Computed values

## Sc₄Pb₃O₉ (R-3m)
HSE06+BSE results
RI at 589 nm (incl. excitons): 2.588

## CePb₂TlBr₈ (P2/m)
HSE06 results
calculated band gap: 3.54 eV

## pyrite-type MgSe₂ (Pa-3), hydrogen interstitial
r2SCAN with HSE06 band edges results
remark: further charges may be stable
ZPL position for electron capture by a center of charge +1: 1.45 eV
reorganization energy for electron capture by the q = +1 defect: 1.15 eV

## Hf₃Ba₄Te₁₀ (I4/mmm)
HSE06 results
remark: doubtful: it includes the strain energy of another functional's geometry
formation energy: -1.35 eV per atom

## Sr5Ca3Si4 (Pm)
r2SCAN+rVV10 results
bulk modulus: 36 GPa

## HgCa₂O₃ (Immm)
r2SCAN+D3(BJ) results
formation energy: -2.32 eV per atom

## enargite-type Cu₃PS₄, zinc substitutional on copper, 2a (0, 0.15, 0)
DD-RSH-CAM results
remark: further charges may be stable
transition level (1+/1−) above E_v: 2.30 eV
transition level (1+/1−) below E_c: 0.29 eV

## AmCe₅P₆ (C2/m)
r2SCAN+rVV10 results
formation energy: -1.68 eV per atom

## Cd₂HgSe₃ (Cc)
r2SCAN+SOC results
remark: The undoped crystal's own electrons and holes change the coefficient by 10 μV/K or more up to 10¹⁸ per cm³ at 600 K and up to 10¹⁹ at 900 K, and the second set's often at heavier doping and lower temperature too. Those values, of which some even have their sign reversed, hang on the gap, and on giving electrons and holes the same relaxation time. r2SCAN usually makes a gap too narrow. HSE06 gives these bands a gap of 0.81 eV
σ/τ in the direction of maximum conductivity at zero doping and T = 300 K: 0.0010 ×10¹⁸ per Ω m s
σ/τ in the direction of maximum conductivity at zero doping and T = 600 K: 0.10 ×10¹⁸ per Ω m s
σ/τ in the direction of maximum conductivity at zero doping and T = 900 K: 0.54 ×10¹⁸ per Ω m s
σ_2/τ (undoped, 300 K): 0.0010 ×10¹⁸ per Ω m s
σ_2/τ (undoped, 600 K): 0.098 ×10¹⁸ per Ω m s
σ_2/τ (undoped, 900 K): 0.53 ×10¹⁸ per Ω m s

## PtSbAs (P2₁3)
r2SCAN+SOC results
r2SCAN E_g w/ SOC: 0.14 eV

## Mg4HgI8 (C2/m)
r2SCAN+rVV10 results
average Bader volume per Mg atom: 6.5 Å^3
average Bader volume per Hg atom: 46.3 Å^3
average Bader volume per I atom: 47.1 Å^3

## Zn₂AuIr (Cmmm)
r2SCAN results
absorption cross section per unit volume of a small sphere in water from 400 to 700 nm: 18 μm²/μm³
absorption cross section per unit volume of a small sphere in water from 700 to 1350 nm: 4.8 μm²/μm³

## Li2FeIn2O5 (Cm), double counting: following, bands: pbesol, kelvin: 600
PBEsol+DMFT at 600 K results
magnetic-ion character at the poorer band edge in DMFT, set to 0 if gapless or if a wide band determines the gap: 9 %

## Pt₃Ti₂S₃Se₇ (P3m1), P = 2 GPa
GFN1-xTB (tight binding) results
D(E) averaged from about 0.4 eV below to about 0.4 eV above E_F: 0.937 states/eV per atom

## Ga₄InAs₂Sb₃ (R3m), ε_[0001] = -1.5%, uniaxial
PET-OMat-S (machine-learned potential) results
strain energy: 1.820 meV atom⁻¹
σ_uniaxial (tensile > 0): -1.344 GPa

## Zn₂MoTi (P4/mmm)
r2SCAN results
interband contribution to ε_2 at 0.5 eV: 48
interband contribution to ε_2 at 0.75 eV: 34
interband contribution to ε_2 at 1 eV: 33
interband contribution to ε_2 at 1.25 eV: 28
interband contribution to ε_2 at 1.5 eV: 28
interband contribution to ε_2 at 2 eV: 26

## Y₃LaO₆ (C2), dysprosium substitutional on lanthanum, 2a site (0, 0, 0), most favorable growth conditions for the defect
r2SCAN with HSE06 band edges results
remark: further charges may be stable
formation energy (E_F = E_g/2): -0.07 eV

## C₂H₁₀AlB₅N₂O₁₀ (Pc)
r2SCAN+rVV10 results
electron effective mass for density of states calculations: 1.2 mₑ
effective density of states at the conduction band edge at 300 K: 3.4e+19 cm^-3
spacing of the two lowest CBs: 0.57 eV
hole DOS mass m_dh: 27 mₑ
N_V (300 K): 3.5e+21 cm^-3
energy separation between the two highest valence bands: 0.00 eV

## CrV₁₁B₈ (P2/m)
r2SCAN results
elastic constant C46: 0.0 GPa

## Al₄InRh₅ (P4/mmm)
r2SCAN results
volume per atom: 13.9 Å³ per atom

## Ta₂Si (I4/mcm), (110) biaxial strain, ε_∥ = +2.4%, ε_⊥ = 0
r2SCAN results
wavenumber of the lowest-lying optical phonon at the Brillouin zone centre (negative if imaginary): 95.83 cm-1

## ZrHfSeS₅ (Pm), at T = 600 K
r2SCAN+rVV10 results
median group velocity of heat-carrying phonons along the direction of lowest thermal conductivity: 1.6 km s⁻¹
median lifetime of heat-carrying phonons along the direction of lowest thermal conductivity: 34 ps

## AlFe₃Ti₂ (P6₃/mmc)
r2SCAN results
N_3d(E_F) of Ti in states/(eV·Ti atom): 0.52
N_3d(E_F) of Fe in states/(eV·Fe atom): 0.32
N_3p(E_F) of Al in states/(eV·Al atom): 0.33

## NpRb₂I₄Br₂ (C2/m)
r2SCAN+rVV10 results
formation energy: -1.58 eV per atom